r2SCAN gives OsLuSi₃ (No. 107) (in the LaOsSi₃ lattice) a density of states within about 0.2 eV of the Fermi energy of 0.353 states/eV per atom.
LDA (VWN) predicts that PtNbSi (No. 186) (in the HfPtSi lattice) has a density of states within about 0.2 eV of the Fermi energy of 1.006 states/eV per atom.
HSE06 predicts that Co2Cu3 (R-3m) has a density of states within about 0.2 eV of the Fermi energy of 0.293 states/eV per atom, an electron spin polarization in an energy window around EF of -25.46 % and a maximum atom-resolved spin moment of 2.134 μ_B.
rVV10 gives MgZnIn (P-6m2) a density of states within about 0.2 eV of the Fermi energy of 0.370 states/eV per atom and an average Fermi velocity of 12.15 10⁵ m/s.
LDA predicts that ZnCaGe (No. 129) has a density of states within about 0.2 eV of the Fermi energy of 0.175 states/eV per atom.
LDA predicts that GaCoNiRu (No. 216) has a density of states within about 0.2 eV of the Fermi energy of 1.114 states/eV per atom, an average Fermi velocity of 1.933 10⁵ m/s, an electron spin polarization in an energy window around EF of 19.36 % and a maximum atom-resolved spin moment of 0.941 μ_B.
rev-vdW-DF2 gives ZrVW (Imma) a density of states within about 0.2 eV of the Fermi energy of 1.161 states/eV per atom.
HSE06 predicts that TiZrIn₂ (No. 99) has a density of states within about 0.2 eV of the Fermi energy of 0.546 states/eV per atom and an average Fermi velocity of 4.501 10⁵ m/s.
SOGGA gives a (010) slab of BiSnAu₂In (No. 12) (d_slab = 8.9 Å) (remark: doubtful) a density of states within about 0.2 eV of the Fermi energy of 0.306 states/eV per atom.
HSE06 gives the (100) surface of HfNb2Si2 (P4/mbm) (10.2 Å film) a density of states within about 0.2 eV of the Fermi energy of 0.571 states/eV per atom.
LDA+SOC predicts that AgRhRu₄ (No. 187) has a density of states within about 0.2 eV of the Fermi energy of 0.979 states/eV per atom.
r2SCAN predicts that SnSr (No. 63) has a density of states within about 0.2 eV of the Fermi energy of 0.399 states/eV per atom, an average Fermi velocity of 4.120 10⁵ m/s, an isotropically averaged Drude plasma energy of 2.520 eV and a direction-averaged ρλ of 41.15 10⁻¹⁶ Ω m².